DFT results

crystal, theory, remark, result
interface of KTaO3 with PbSn0.5Ti0.5O3 (substrate: PbSn0.5Ti0.5O3(001)), a dielectric-dependent hybrid with spin–orbit coupling, -, hole barrier from the first layer into the second -0.862 eV; theoretical first layer's gap 3.742 eV; theoretical second layer's gap 3.298 eV
interface of BaTiO3 with La0.5Bi0.5ScO3 (substrate: La0.5Bi0.5ScO3(001)), a dielectric-dependent hybrid with spin–orbit coupling, -, hole barrier from the first layer into the second -0.598 eV; theoretical first layer's gap 3.119 eV; theoretical second layer's gap 3.841 eV
CdSe/Al0.6875Ga0.3125Sb on InAs(110), HSE06 with spin–orbit coupling, -, hole barrier from the first layer into the second -1.33 eV; theoretical first layer's gap 1.38 eV; theoretical second layer's gap 1.27 eV
Al0.375Ga0.625N/In0.25Ga0.75N on Al0.0625Ga0.9375N(10−10), HSE06 with spin–orbit coupling, this method failed a lab check: barrier for holes, hole barrier from the first layer into the second -0.458 eV
interface of Al0.125Ga0.875N with Al0.5625Ga0.4375N (substrate: GaN(0001)), HSE06 with spin–orbit coupling, this method failed a lab check: barrier for holes, hole barrier from the first layer into the second 0.243 eV
AlP0.25Sb0.75/GaAs0.125Sb0.875 on GaSb(001), HSE06 with spin–orbit coupling, -, hole barrier from the first layer into the second -0.507 eV; theoretical first layer's gap 1.188 eV; theoretical second layer's gap 0.438 eV
interface of ZnSe0.125Te0.875 with InAs (substrate: InAs(110)), HSE06 with spin–orbit coupling, -, hole barrier from the first layer into the second -0.160 eV; theoretical first layer's gap 1.796 eV; theoretical second layer's gap 0.300 eV
Hg0.125Mg0.875S0.9375Se0.0625/GaAs on GaAs(110), HSE06 with spin–orbit coupling, -, hole barrier from the first layer into the second -2.036 eV; theoretical first layer's gap 3.379 eV; theoretical second layer's gap 1.304 eV
β-Al1.5In0.25Ga0.25O3/β-Al0.5Ga1.5O3 on β-Al1.5In0.25Ga0.25O3(001), a dielectric-dependent hybrid with spin–orbit coupling, this method failed a lab check: barrier for holes, hole barrier from the first layer into the second -0.269 eV
interface of In0.125Ga0.875N with In0.125Al0.875N (substrate: GaN(0001)), HSE06 with spin–orbit coupling, this method failed a lab check: barrier for holes, hole barrier from the first layer into the second 0.605 eV
interface of In0.625Al0.375P with In0.25Ga0.75As0.9375P0.0625 (substrate: In0.625Al0.375P(001)), HSE06 with spin–orbit coupling, -, hole barrier from the first layer into the second -0.657 eV; theoretical second layer's gap 0.967 eV
interface of K0.5Ag0.5SbO3 with KTaO3 (substrate: KTaO3(001)), a dielectric-dependent hybrid with spin–orbit coupling, -, hole barrier from the first layer into the second 0.584 eV; theoretical first layer's gap 1.03 eV; theoretical second layer's gap 3.77 eV
interface of Al0.9375Ga0.0625As with In0.5Al0.4375Ga0.0625P (substrate: GaAs(110)), HSE06 with spin–orbit coupling, -, hole barrier from the first layer into the second 0.190 eV; theoretical first layer's gap 1.964 eV; theoretical second layer's gap 2.167 eV
KNbO3/SrZrO3 on PrScO3(001), a dielectric-dependent hybrid with spin–orbit coupling, -, hole barrier from the first layer into the second 0.573 eV; theoretical first layer's gap 2.821 eV; theoretical second layer's gap 5.876 eV
interface of GaN with Al0.125Ga0.875N (substrate: ZnO(0001)), HSE06 with spin–orbit coupling, this method failed a lab check: barrier for holes, hole barrier from the first layer into the second 0.065 eV
interface of β-AlIn0.25Ga0.75O3 with β-Al1.25Ga0.75O3 (substrate: β-Ga2O3(010)), a dielectric-dependent hybrid with spin–orbit coupling, this method failed a lab check: barrier for holes, hole barrier from the first layer into the second -0.021 eV